According to the study of adsorption in BEEF-vdW (on RPBE's structures), the (100) ZrSc₅N₄ surface (space group C2/m, monoclinic) has a spread of the adsorption energy of O over BEEF-vdW's ensemble of 0.53 eV.